First-principles data

tin selenide (P3m1) by rVV10 (remark: doubtful: it relaxed to a cell whose proportions differ from the given one's by over 8%) -> volume of the unit cell 62.40 Å³, number of atoms in the cell 2